r²SCAN+D4 gives GeSbCl (Pnnm) a total spin moment per formula unit of 0.00 μB.